Simulation summary

Task: estimate the r2SCAN result for hocartite (Ag$_2$FeSnS$_4$).
Answer: magnetic moment 0.00 μB/formula unit

Task: estimate the r2SCAN+D4 result for iron dibromide in P$\bar{3}$m1, #164 (remark: in its own antiferromagnetic order).
Answer: magnetic moment 0.00 μB/formula unit

Task: estimate the r2SCAN+U result for Sr$_{12}$Zn$_2$Co$_6$O$_{25}$ in C2/m, #12.
Answer: magnetic moment 0.00 μB/formula unit

Q: What does r2SCAN+rVV10 give for RbZr4N5 in R-3m?
A: The magnetic moment is 0.00 μB/formula unit.

Q: What does r2SCAN give for Li2CdTiO4 in P4122?
A: The magnetic moment is 0.00 μB/formula unit.

Task: estimate the PBE result for LaCoGe in P213.
Answer: magnetic moment 0.00 μB/formula unit

Q: What does revPBE+D3 give for D88 pentatitanium trisilicide?
A: The magnetic moment is 0.00 μB/formula unit.

Task: estimate the r2SCAN+U result for Sr$_2$CrMoO$_6$ in C2/m, #12.
Answer: magnetic moment 0.00 μB/formula unit